First-principles data

r²SCAN+rVV10 run on Ra3V2S8 (R-3m, No. 166) finished: formation energy = -1.7 eV/atom
r²SCAN+rVV10 with HSE06 band edges run on GaAlSb2 (R3m), Al vacancy, in the growth that favours it most finished: formation energy with Fermi level in mid gap = 2.07 eV
HSE06 hybrid DFT run on Tl6SI4 (P4/mnc) finished: calculated band gap = 2.0 eV; vs experimental value: band gap 2.04 eV (direct)
r2SCAN meta-GGA run on Mg5Sn6 (C2/m, No. 12) finished: states at the Fermi level per eV per atom of its element (Sn 5s) = 0.066, states at the Fermi level per eV per atom of its element (Sn 5p) = 0.52
r²SCAN+rVV10 shifted to the HSE06 gap run on BaGeSe3 (Cmce, No. 64) finished: calculated onset above band gap = 0.21 eV, onset of direct absorption at 10 per μm = 2.21 eV, efficiency of an ideal solar cell 0.5 μm thick by direct absorption = 21.9 %
r2SCAN meta-GGA run on Sr2Pt3ZnSi4 (P-4m2, No. 115) finished: nearest neighbours (Pt–Si) = 2.45 Å, nearest neighbours (Zn–Si) = 2.53 Å, nearest neighbours (Sr–Si) = 3.24 Å
HSE06 hybrid DFT run on KAgC2 (P4/mmm, No. 123) finished: density = 2.863 g/cm³, mean distance to the nearest neighbour = 1.908 Å, lattice constant a = 4.318 Å, lattice constant c = 5.318 Å, mean distance from the K site to its 8 nearest neighbours = 3.116 Å
r2SCAN meta-GGA run on Ni3AsP (P21/c, No. 14) finished: states at the Fermi level per eV per atom of its element (Ni 3d) = 0.37, states at the Fermi level per eV per atom of its element (As 4s) = 0.052, states at the Fermi level per eV per atom of its element (As 4p) = 0.29, states at the Fermi level per eV per atom of its element (P 3p) = 0.24